{"formula": "InO(OH)", "sg": "Pmn21", "case": "holes", "xc": "r²SCAN + spin-orbit coupling", "thermopower S with 1e+18 carriers/cm³ at 900 K [uV/K]": 912, "thermopower S with 1e+19 carriers/cm³ at 900 K [uV/K]": 714, "thermopower S with 1e+20 carriers/cm³ at 900 K [uV/K]": 516, "thermopower S with 1e+21 carriers/cm³ at 900 K [uV/K]": 321}
{"formula": "Ba2HoSbO6", "sg": "Fm-3m", "case": "electrons", "xc": "HSE", "thermopower S with 1e+18 carriers/cm³ at 900 K [uV/K]": -520, "thermopower S with 1e+19 carriers/cm³ at 900 K [uV/K]": -325, "thermopower S with 1e+20 carriers/cm³ at 900 K [uV/K]": -156}
{"formula": "Mg3Nb2O8", "sg": "Cmce, No. 64", "case": "holes", "xc": "HSE06 + spin-orbit coupling", "thermopower S with 1e+18 carriers/cm³ at 900 K [uV/K]": 818, "thermopower S with 1e+19 carriers/cm³ at 900 K [uV/K]": 619, "thermopower S with 1e+20 carriers/cm³ at 900 K [uV/K]": 421, "thermopower S with 1e+21 carriers/cm³ at 900 K [uV/K]": 221}
{"formula": "SnTeSe4", "sg": "P2/m, No. 10", "case": "holes", "xc": "HSE06 + spin-orbit coupling", "thermopower S with 1e+18 carriers/cm³ at 900 K [uV/K]": 26, "thermopower S with 1e+19 carriers/cm³ at 900 K [uV/K]": 78, "thermopower S with 1e+20 carriers/cm³ at 900 K [uV/K]": 274, "thermopower S with 1e+21 carriers/cm³ at 900 K [uV/K]": 143}
{"formula": "CdTe", "sg": "P6422", "case": "holes", "xc": "HSE06 + spin-orbit coupling", "thermopower S with 1e+18 carriers/cm³ at 900 K [uV/K]": 543, "thermopower S with 1e+19 carriers/cm³ at 900 K [uV/K]": 402, "thermopower S with 1e+20 carriers/cm³ at 900 K [uV/K]": 209, "thermopower S with 1e+21 carriers/cm³ at 900 K [uV/K]": 67}
{"formula": "LaY7O12", "sg": "C2/c, No. 15", "case": "electrons", "xc": "HSE06 + spin-orbit coupling", "thermopower S with 1e+18 carriers/cm³ at 900 K [uV/K]": -582, "thermopower S with 1e+19 carriers/cm³ at 900 K [uV/K]": -385, "thermopower S with 1e+20 carriers/cm³ at 900 K [uV/K]": -201, "thermopower S with 1e+21 carriers/cm³ at 900 K [uV/K]": -71}
{"formula": "monoclinic GaTe", "case": "electrons", "xc": "HSE06 + spin-orbit coupling", "thermopower S with 1e+18 carriers/cm³ at 900 K [uV/K]": -656, "thermopower S with 1e+19 carriers/cm³ at 900 K [uV/K]": -458, "thermopower S with 1e+20 carriers/cm³ at 900 K [uV/K]": -269, "thermopower S with 1e+21 carriers/cm³ at 900 K [uV/K]": -124}
{"formula": "CaMg2CrN4", "sg": "Pmn21, No. 31", "case": "holes", "xc": "r²SCAN + spin-orbit coupling", "thermopower S with 1e+18 carriers/cm³ at 900 K [uV/K]": 840, "thermopower S with 1e+19 carriers/cm³ at 900 K [uV/K]": 642, "thermopower S with 1e+20 carriers/cm³ at 900 K [uV/K]": 444, "thermopower S with 1e+21 carriers/cm³ at 900 K [uV/K]": 247}
{"formula": "layered LiCoO2", "sg": "R-3m", "case": "electrons", "xc": "r²SCAN+U + spin-orbit coupling", "thermopower S with 1e+18 carriers/cm³ at 900 K [uV/K]": -880, "thermopower S with 1e+19 carriers/cm³ at 900 K [uV/K]": -682, "thermopower S with 1e+20 carriers/cm³ at 900 K [uV/K]": -484, "thermopower S with 1e+21 carriers/cm³ at 900 K [uV/K]": -289}
{"formula": "ZnSb2", "sg": "P21/c", "case": "electrons", "xc": "r²SCAN + spin-orbit coupling", "remark": "The undoped crystal's own electrons and holes change the coefficient by 10 μV/K or more up to 10¹⁸ per cm³ at 600 K and up to 10¹⁹ at 900 K, and the second set's often at heavier doping and lower temperature too. Those values hang on the gap, and on giving electrons and holes the same relaxation time. r2SCAN usually makes a gap too narrow. HSE06 gives these bands a gap of 0.80 eV", "thermopower S with 1e+18 carriers/cm³ at 900 K [uV/K]": -49, "thermopower S with 1e+19 carriers/cm³ at 900 K [uV/K]": -340, "thermopower S with 1e+20 carriers/cm³ at 900 K [uV/K]": -238, "thermopower S with 1e+21 carriers/cm³ at 900 K [uV/K]": -80}
{"formula": "stillwellite-type CaBPO5", "case": "holes", "xc": "r²SCAN + spin-orbit coupling", "thermopower S with 1e+18 carriers/cm³ at 900 K [uV/K]": 749, "thermopower S with 1e+19 carriers/cm³ at 900 K [uV/K]": 550, "thermopower S with 1e+20 carriers/cm³ at 900 K [uV/K]": 351, "thermopower S with 1e+21 carriers/cm³ at 900 K [uV/K]": 146}
{"formula": "MoSeS", "sg": "P-3m1", "case": "electrons", "xc": "r²SCAN + spin-orbit coupling", "remark": "The undoped crystal's own electrons and holes change the coefficient by 10 μV/K or more up to 10¹⁹ per cm³ at 900 K, and the second set's often at heavier doping and lower temperature too. Those values hang on the gap, and on giving electrons and holes the same relaxation time. r2SCAN usually makes a gap too narrow. HSE06 gives these bands a gap of 1.26 eV", "thermopower S with 1e+18 carriers/cm³ at 900 K [uV/K]": -335, "thermopower S with 1e+19 carriers/cm³ at 900 K [uV/K]": -545, "thermopower S with 1e+20 carriers/cm³ at 900 K [uV/K]": -366, "thermopower S with 1e+21 carriers/cm³ at 900 K [uV/K]": -179}
{"formula": "SrHf(AsO4)2", "sg": "C2/m, No. 12", "case": "electrons", "xc": "HSE06 + spin-orbit coupling", "thermopower S with 1e+18 carriers/cm³ at 900 K [uV/K]": -674, "thermopower S with 1e+19 carriers/cm³ at 900 K [uV/K]": -476, "thermopower S with 1e+20 carriers/cm³ at 900 K [uV/K]": -280, "thermopower S with 1e+21 carriers/cm³ at 900 K [uV/K]": -99}
{"formula": "ZnBeTe2", "sg": "Pmn21", "case": "holes", "xc": "r²SCAN + spin-orbit coupling", "thermopower S with 1e+18 carriers/cm³ at 900 K [uV/K]": 573, "thermopower S with 1e+19 carriers/cm³ at 900 K [uV/K]": 378, "thermopower S with 1e+20 carriers/cm³ at 900 K [uV/K]": 203, "thermopower S with 1e+21 carriers/cm³ at 900 K [uV/K]": 77}
{"formula": "Sr3GeO5", "sg": "P4/ncc", "case": "holes", "xc": "HSE06 + spin-orbit coupling", "thermopower S with 1e+18 carriers/cm³ at 900 K [uV/K]": 871, "thermopower S with 1e+19 carriers/cm³ at 900 K [uV/K]": 673, "thermopower S with 1e+20 carriers/cm³ at 900 K [uV/K]": 474, "thermopower S with 1e+21 carriers/cm³ at 900 K [uV/K]": 275}
{"formula": "SrGa2SiO6", "sg": "C2/c, No. 15", "case": "holes", "xc": "HSE06 + spin-orbit coupling", "thermopower S with 1e+18 carriers/cm³ at 900 K [uV/K]": 762, "thermopower S with 1e+19 carriers/cm³ at 900 K [uV/K]": 563, "thermopower S with 1e+20 carriers/cm³ at 900 K [uV/K]": 366, "thermopower S with 1e+21 carriers/cm³ at 900 K [uV/K]": 175}
{"formula": "Y2AgP2O", "sg": "C2/m, No. 12", "case": "electrons", "xc": "HSE06 + spin-orbit coupling", "thermopower S with 1e+18 carriers/cm³ at 900 K [uV/K]": -20, "thermopower S with 1e+19 carriers/cm³ at 900 K [uV/K]": -129, "thermopower S with 1e+20 carriers/cm³ at 900 K [uV/K]": -184, "thermopower S with 1e+21 carriers/cm³ at 900 K [uV/K]": -45}
{"formula": "MoO3", "sg": "P4/nmm, No. 129", "case": "holes", "xc": "r²SCAN + spin-orbit coupling", "remark": "The undoped crystal's own electrons and holes change the coefficient by 10 μV/K or more up to 10²⁰ per cm³ at 300 K, up to 10²⁰ at 600 K and up to 10²¹ at 900 K, and the second set's often at heavier doping and lower temperature too. Those values, of which some even have their sign reversed, hang on the gap, and on giving electrons and holes the same relaxation time. r2SCAN usually makes a gap too narrow. HSE06 gives these bands a gap of 0.82 eV", "thermopower S with 1e+18 carriers/cm³ at 900 K [uV/K]": -99, "thermopower S with 1e+19 carriers/cm³ at 900 K [uV/K]": -97, "thermopower S with 1e+20 carriers/cm³ at 900 K [uV/K]": -63, "thermopower S with 1e+21 carriers/cm³ at 900 K [uV/K]": 124}
{"formula": "ScRhSi2", "sg": "Pnma, No. 62", "case": "holes", "xc": "r²SCAN + spin-orbit coupling", "remark": "The undoped crystal's own electrons and holes change the coefficient by 10 μV/K or more up to 10²¹ per cm³ at 300 K, up to 10²¹ at 600 K and up to 10²¹ at 900 K, and the second set's often at heavier doping and lower temperature too. Those values hang on the overlap, and on giving electrons and holes the same relaxation time. HSE06 gives these bands no gap", "thermopower S with 1e+18 carriers/cm³ at 900 K [uV/K]": 9, "thermopower S with 1e+19 carriers/cm³ at 900 K [uV/K]": 9, "thermopower S with 1e+20 carriers/cm³ at 900 K [uV/K]": 9, "thermopower S with 1e+21 carriers/cm³ at 900 K [uV/K]": 10}
{"formula": "BiSbTe2S", "sg": "R3m, No. 160", "case": "electrons", "xc": "r²SCAN + spin-orbit coupling", "remark": "The undoped crystal's own electrons and holes change the coefficient by 10 μV/K or more up to 10¹⁸ per cm³ at 300 K, up to 10¹⁹ at 600 K and up to 10¹⁹ at 900 K, and the second set's often at heavier doping and lower temperature too. Those values hang on the gap, and on giving electrons and holes the same relaxation time. r2SCAN usually makes a gap too narrow. HSE06 gives these bands a gap of 0.05 eV", "thermopower S with 1e+19 carriers/cm³ at 900 K [uV/K]": -94, "thermopower S with 1e+20 carriers/cm³ at 900 K [uV/K]": -128}
{"formula": "Sc2Se2S", "sg": "C2/m, No. 12", "case": "electrons", "xc": "r²SCAN + spin-orbit coupling", "remark": "The undoped crystal's own electrons and holes change the coefficient by 10 μV/K or more up to 10¹⁸ per cm³ at 900 K, and the second set's often at heavier doping and lower temperature too. Those values hang on the gap, and on giving electrons and holes the same relaxation time. r2SCAN usually makes a gap too narrow. HSE06 gives these bands a gap of 1.41 eV", "thermopower S with 1e+18 carriers/cm³ at 900 K [uV/K]": -530, "thermopower S with 1e+19 carriers/cm³ at 900 K [uV/K]": -465, "thermopower S with 1e+20 carriers/cm³ at 900 K [uV/K]": -272, "thermopower S with 1e+21 carriers/cm³ at 900 K [uV/K]": -101}
{"formula": "BaZr4(PO4)6", "sg": "R-3", "case": "holes", "xc": "r²SCAN + spin-orbit coupling", "remark": "The holes are so heavy that they may hop rather than move in bands, which the calculation assumes", "thermopower S with 1e+18 carriers/cm³ at 900 K [uV/K]": 863, "thermopower S with 1e+19 carriers/cm³ at 900 K [uV/K]": 664, "thermopower S with 1e+20 carriers/cm³ at 900 K [uV/K]": 466, "thermopower S with 1e+21 carriers/cm³ at 900 K [uV/K]": 268}
{"formula": "rhombohedral Sb2Se3", "case": "holes", "xc": "HSE06 + spin-orbit coupling", "thermopower S with 1e+19 carriers/cm³ at 900 K [uV/K]": 245, "thermopower S with 1e+20 carriers/cm³ at 900 K [uV/K]": 236, "thermopower S with 1e+21 carriers/cm³ at 900 K [uV/K]": 98}
{"formula": "SrCaAs2O7", "sg": "P-1, No. 2", "case": "holes", "xc": "HSE06 + spin-orbit coupling", "remark": "The holes are so heavy that they may hop rather than move in bands, which the calculation assumes", "thermopower S with 1e+18 carriers/cm³ at 900 K [uV/K]": 856, "thermopower S with 1e+19 carriers/cm³ at 900 K [uV/K]": 657, "thermopower S with 1e+20 carriers/cm³ at 900 K [uV/K]": 459, "thermopower S with 1e+21 carriers/cm³ at 900 K [uV/K]": 262}
{"formula": "SnSbBS4", "sg": "P21, No. 4", "case": "electrons", "xc": "HSE06 + spin-orbit coupling", "thermopower S with 1e+18 carriers/cm³ at 900 K [uV/K]": -687, "thermopower S with 1e+19 carriers/cm³ at 900 K [uV/K]": -490, "thermopower S with 1e+20 carriers/cm³ at 900 K [uV/K]": -298, "thermopower S with 1e+21 carriers/cm³ at 900 K [uV/K]": -133}
{"formula": "Ga3AsS3", "sg": "Cm, No. 8", "case": "holes", "xc": "r²SCAN + spin-orbit coupling", "thermopower S with 1e+18 carriers/cm³ at 900 K [uV/K]": 669, "thermopower S with 1e+19 carriers/cm³ at 900 K [uV/K]": 475, "thermopower S with 1e+20 carriers/cm³ at 900 K [uV/K]": 278, "thermopower S with 1e+21 carriers/cm³ at 900 K [uV/K]": 87}
{"formula": "GaRhF6", "sg": "R-3", "case": "holes", "xc": "r²SCAN + spin-orbit coupling", "remark": "The holes are so heavy that they may hop rather than move in bands, which the calculation assumes", "thermopower S with 1e+18 carriers/cm³ at 900 K [uV/K]": 896, "thermopower S with 1e+19 carriers/cm³ at 900 K [uV/K]": 698, "thermopower S with 1e+20 carriers/cm³ at 900 K [uV/K]": 499, "thermopower S with 1e+21 carriers/cm³ at 900 K [uV/K]": 300}
{"formula": "PtSiSb", "sg": "Pbca", "case": "electrons", "xc": "r²SCAN + spin-orbit coupling", "remark": "The undoped crystal's own electrons and holes change the coefficient by 10 μV/K or more up to 10¹⁸ per cm³ at 300 K, up to 10²⁰ at 600 K and up to 10²⁰ at 900 K, and the second set's often at heavier doping and lower temperature too. Those values, of which some even have their sign reversed, hang on the gap, and on giving electrons and holes the same relaxation time. HSE06 gives these bands a gap of 0.40 eV", "thermopower S with 1e+18 carriers/cm³ at 900 K [uV/K]": 109, "thermopower S with 1e+19 carriers/cm³ at 900 K [uV/K]": 81, "thermopower S with 1e+20 carriers/cm³ at 900 K [uV/K]": -129, "thermopower S with 1e+21 carriers/cm³ at 900 K [uV/K]": -122}
{"formula": "As2TeSe2", "sg": "R-3m, No. 166", "case": "holes", "xc": "HSE06 + spin-orbit coupling", "thermopower S with 1e+18 carriers/cm³ at 900 K [uV/K]": -124, "thermopower S with 1e+19 carriers/cm³ at 900 K [uV/K]": 235, "thermopower S with 1e+20 carriers/cm³ at 900 K [uV/K]": 300, "thermopower S with 1e+21 carriers/cm³ at 900 K [uV/K]": 139}
{"formula": "ZrRhP", "sg": "Pnma, No. 62", "case": "holes", "xc": "HSE06 + spin-orbit coupling", "thermopower S with 1e+18 carriers/cm³ at 900 K [uV/K]": -16, "thermopower S with 1e+19 carriers/cm³ at 900 K [uV/K]": -14, "thermopower S with 1e+20 carriers/cm³ at 900 K [uV/K]": 2, "thermopower S with 1e+21 carriers/cm³ at 900 K [uV/K]": 78}
{"formula": "PbCdOCl2", "sg": "P21/c", "case": "electrons", "xc": "r²SCAN + spin-orbit coupling", "thermopower S with 1e+18 carriers/cm³ at 900 K [uV/K]": -735, "thermopower S with 1e+19 carriers/cm³ at 900 K [uV/K]": -537, "thermopower S with 1e+20 carriers/cm³ at 900 K [uV/K]": -339, "thermopower S with 1e+21 carriers/cm³ at 900 K [uV/K]": -147}
{"formula": "Sr2BiScO6", "sg": "P21/c, No. 14", "case": "electrons", "xc": "r²SCAN + spin-orbit coupling", "thermopower S with 1e+18 carriers/cm³ at 900 K [uV/K]": -682, "thermopower S with 1e+19 carriers/cm³ at 900 K [uV/K]": -484, "thermopower S with 1e+20 carriers/cm³ at 900 K [uV/K]": -291, "thermopower S with 1e+21 carriers/cm³ at 900 K [uV/K]": -124}